Calculated properties

Rb₄GaCl₅ (space group No. 79) by r2SCAN+rVV10 shifted to the HSE06 gap -> onset of direct absorption at 1 per μm 4.82 eV, computed onset above band gap 0.02 eV, onset of direct absorption at 10 per μm 4.82 eV, direct absorption at 589 nm 0.00 per μm, efficiency of an ideal solar cell 0.5 μm thick by direct absorption 0.0 %
ordered Cs₀.₅K₀.₅AsO₂ (space group No. 5) by DFT (LDA) -> volume 19 Å³ per atom
C₂₇H₂₈AsI₂PPd (space group No. 1) by DFT-HSE06 -> computed least direct gap 2.95 eV, computed band gap with spin-orbit coupling 2.77 eV, computed least direct gap with spin-orbit coupling 2.83 eV
dibarium nitride (Ba₂N) (space group No. 164) by r2SCAN+rVV10 -> electrons outside the atoms per formula unit 0.09
La4PdN (space group C2/c) by DFT-r2SCAN -> mean Bader basin volume (La) 29.0 Å³, mean Bader basin volume (Pd) 34.8 Å³, mean Bader basin volume (N) 15.2 Å³
HfRuTe (space group No. 216) by DFT-r2SCAN -> energy above hull 65 meV/atom, cohesive energy 5.70 eV/atom, density 11.02 g/cm³, formation energy with spin-orbit coupling -0.710 eV/atom
Y₂ZrZn₃ (space group No. 164) by PET-OMAD-S (machine-learned potential) (remark: without LO-TO splitting) -> highest zone-center phonon 180 cm⁻¹
LiAl₃As₂Se₂ (space group No. 115), Ge dopant on an As site (Ge_As) by the study of a defect in DD-RSH-CAM (with r2SCAN+rVV10's lattice and size correction) -> defect's donor level by DD-RSH-CAM, below the conduction-band bottom 2.76 eV, defect's acceptor level by DD-RSH-CAM, above the valence-band top 1.06 eV, defect's deepest level by DD-RSH-CAM, from the nearer band edge 1.06 eV
ordered Hg₀.₅Zn₀.₅Se (space group No. 31) by r2SCAN + SOC (remark: The undoped crystal's own electrons and holes change the coefficient by 10 μV/K or more up to 10¹⁹ per cm³ at 600 K and up to 10¹⁹ at 900 K, and the second set's often at heavier doping and lower temperature too. Those values, of which some even have their sign reversed, hang on the gap, and on giving electrons and holes the same relaxation time. r2SCAN usually makes a gap too narrow) -> undoped Seebeck coefficient (c, 600 K) -233 μV/K, undoped Seebeck coefficient (c, 900 K) -163 μV/K
YAgSn₂S₄ (space group No. 10) by DFT-r2SCAN (remark: has imaginary modes) -> most imaginary phonon frequency -58 cm-1, highest phonon frequency 286 cm-1
Ag7TaS6 (space group Cm) by DFT-HSE06 -> computed band gap 1.7 eV
C₃₀H₂₈N₂O₄ (space group No. 2) by r2SCAN+rVV10 shifted to the HSE06 gap -> refractive index at long wavelengths 1.78, electronic permittivity 3.18, refractive index at 589 nm 1.83, birefringence at long wavelengths 0.263, birefringence at 589 nm 0.302, Abbe number 21
AgNiPdO₄ (space group No. 74) by DFT-HSE06 -> computed least direct gap 0.90 eV
LaYCo (space group No. 8) by DFT-r2SCAN -> Neel temperature 249 K, mean field temperature 414 K, Curie Weiss temperature 311 K, magnon bandwidth 302 meV, fastest magnon speed 33 km/s, slowest magnon speed 11 km/s
Fe₆AlGe (space group No. 123), double counting: fixed, bands: pbesol, kelvin: 600 by PBEsol+DMFT at 600 K with a fixed double counting -> magnetic ions' share of the states at the poorer edge of the gap by DMFT, taken as 0 if there is no gap or a wide band sets it 0.00 %, mean lasting moment of the Fe atoms by DMFT 1.53 μB
ordered Cd₀.₃₇₅Zn₀.₆₂₅S₀.₇₅Se₀.₂₅ (space group No. 156) by DFT-r2SCAN -> volume 22 Å³ per atom